Simulation summary

[r2SCAN+rVV10] NiVSe4 [#8]: net magnetization = 0.21 μ_B/atom